DFT results

Compound & Symmetry & Method & Result \\
\hline
InGaAl2N4 & Pm & PET-OMat-S (machine-learned potential) & unit cell volume (8 atoms) 97.10 Å³ \\
Y3PS2 & P-3m1 & MS2 & cell volume V 129.2 Å³; number of formula units Z 1 \\